Calculated properties

When Ba3 Ir2 O9 Zr1 (P6_3/mmc, #194) is calculated with DFT (r2SCAN), the conventional cell volume (Z = 2) is 418.2 Å³.